{"formula": "InIBr2", "sg": "C2/m", "xc": "r2SCAN+rVV10", "energy above hull [meV/atom]": 1, "cohesive energy [eV/atom]": 2.64, "density [g/cm³]": 4.92, "formation energy with spin-orbit coupling [eV/atom]": -0.870}
{"formula": "Ag5Br2PS4", "sg": "Amm2", "xc": "r²SCAN", "energy above hull [meV/atom]": 0.0, "cohesive energy [eV/atom]": 3.02, "density [g/cm³]": 5.27}
{"formula": "AgB2CsF8", "sg": "R-3", "xc": "r²SCAN", "energy above hull [meV/atom]": 16, "cohesive energy [eV/atom]": 4.79, "density [g/cm³]": 3.63}
{"formula": "PaPb2S6Sc", "sg": "R3", "xc": "r2SCAN+rVV10", "energy above hull [meV/atom]": 36, "cohesive energy [eV/atom]": 4.99, "density [g/cm³]": 5.79, "formation energy with spin-orbit coupling [eV/atom]": -1.367}
{"formula": "MnCmO3", "sg": "Pnma", "xc": "r2SCAN+U", "energy above hull [meV/atom]": 0.0, "density [g/cm³]": 9.72, "net moment [μB per formula unit]": 3, "formation energy with spin-orbit coupling [eV/atom]": -2.874}
{"formula": "Ba2HP", "sg": "P2_1/c", "xc": "r2SCAN+rVV10", "energy above hull [meV/atom]": 9, "cohesive energy [eV/atom]": 3.63, "density [g/cm³]": 4.36}
{"formula": "NaBiCr2O8", "sg": "I-4m2", "xc": "r²SCAN", "energy above hull [meV/atom]": 0.0, "cohesive energy [eV/atom]": 4.57, "density [g/cm³]": 4.66, "formation energy with spin-orbit coupling [eV/atom]": -1.768}
{"formula": "Br5Eu2Rb", "sg": "I4/mcm", "xc": "r2SCAN+rVV10", "energy above hull [meV/atom]": 18, "cohesive energy [eV/atom]": 3.89, "density [g/cm³]": 5.24}
{"formula": "Fr2SnTeS2", "sg": "C2/m", "xc": "r2SCAN+rVV10", "energy above hull [meV/atom]": 0.0, "density [g/cm³]": 5.17, "formation energy with spin-orbit coupling [eV/atom]": -1.025}
{"formula": "CeRbSe3Zn", "sg": "Cmcm", "xc": "r2SCAN+rVV10", "energy above hull [meV/atom]": 7, "cohesive energy [eV/atom]": 4.11, "density [g/cm³]": 4.89}
{"formula": "C17H16N2O4S", "sg": "P-1", "xc": "r2SCAN+rVV10", "energy above hull [meV/atom]": 198, "cohesive energy [eV/atom]": 5.04, "density [g/cm³]": 1.54}
{"formula": "C8H2I3NO4Pb", "sg": "P3_1", "xc": "r2SCAN+rVV10", "energy above hull [meV/atom]": 302, "cohesive energy [eV/atom]": 5.07, "density [g/cm³]": 4.17, "formation energy with spin-orbit coupling [eV/atom]": -0.312}
{"formula": "Cl8H2MoTl", "sg": "P-1", "xc": "r2SCAN+U+rVV10", "energy above hull [meV/atom]": 73, "density [g/cm³]": 3.56, "formation energy with spin-orbit coupling [eV/atom]": -0.832}
{"formula": "Ge4LiNaO9", "sg": "Pca2_1", "xc": "r²SCAN", "energy above hull [meV/atom]": 0.0, "cohesive energy [eV/atom]": 4.84, "density [g/cm³]": 4.43}
{"formula": "CrFeMg14O16", "sg": "Pmmm", "xc": "r2SCAN+U", "energy above hull [meV/atom]": 58, "density [g/cm³]": 3.86}
{"formula": "CrF8K2", "sg": "C2/m", "xc": "r²SCAN", "energy above hull [meV/atom]": 32, "cohesive energy [eV/atom]": 3.60, "density [g/cm³]": 2.50}